DFT results

Formula & Space group & Theory & Magnetic moment [μB/formula unit] \\
\hline
Y2Fe17C2 & C2/m & DFT (PBE) & 35.57 \\
Rb4NaF6 & R-3c & DFT (r2SCAN) & 1.00 \\
Zr2MoTc3 & R-3m, rhombohedral & DFT (PBEsol) & 0.00 \\
RbGaUCl6 & P-31c, trigonal & r2SCAN+U & 2.00 \\